AlGeTe3 (P-31m) / r2SCAN with spin-orbit coupling / inversion energy by r2SCAN (negative if inverted): 1.28 eV